At the DFT-r2SCAN level, AuAlSe₂ (C2/m, monoclinic) shows a cell volume (Z = 2) of 184.0 Å³ and a volume per atom of 23.00 Å³.
At the BEEF-vdW level, Mg₂NiO₄ (Cmmm, orthorhombic) shows a cell volume (Z = 2) of 146.6 Å³.
According to CHGNet 0.3.0 (machine-learned potential), Cd₃SSe₂ (Imm2, orthorhombic) has a cell volume of 344.1 Å³ and a number of formula units Z of 2.
According to DFT-r2SCAN, Zr₂Nb₃Fe₇ (P-3m1, trigonal) has a cell volume of 178.2 Å³, a number of formula units Z of 1 and a volume per atom of 14.85 Å³.